Simulation summary

DFT (r2SCAN) predicts that Cs3LiSi4 (space group P63mc) has a unit cell volume (16 atoms) of 628.0 Å³.
DFT (r2SCAN) predicts that Al7Ti3Ge2 (space group C2/m, No. 12) has a unit cell volume of 372.7 Å³ and a number of atoms in the cell of 24.
DFT (r2SCAN) gives ZrNaS2 (space group R-3m, No. 166) a unit cell volume (hexagonal axes) of 237.7 Å³ and a number of formula units Z of 3.
DFT-PBE gives AlAg2Sc (space group Fm-3m, No. 225) a unit cell volume of 288.6 Å³ and a number of atoms in the cell of 16.
DFT (r2SCAN) predicts that magnesium orthogermanate (space group I-42d, No. 122) has a unit cell volume of 338.5 Å³ and a number of atoms in the cell of 28.
r²SCAN+rVV10 predicts that ZnCsSbTe3 (space group Cmcm, No. 63) has a unit cell volume of 844.6 Å³ and a number of formula units Z of 4.
DFT (r2SCAN) gives AgRu2La6 (space group C2/m, No. 12) a unit cell volume (Z = 2) of 507.2 Å³.
DFT-PBEsol gives PtNi3S6 (space group R32) a unit cell volume (hexagonal axes) of 903.0 Å³ and a number of formula units Z of 6.